First-principles data

At the r2SCAN level, the point defect V_N^0 in KN3Zr2 [I4/mmm, #139] shows a vacancy-induced change in total magnetic moment of 0.00 Bohr magnetons.